| Crystal | Symmetry | Case | Theory | Energy in RPBE above the lower structure in its try's report [meV per atom] |
|---|---|---|---|---|
| BeCN2 | I-4m2 | compare: structure | RPBE against the same structure | 16 |
| RhSn2 | I4/mcm | compare: structure | RPBE against the same structure | 20 |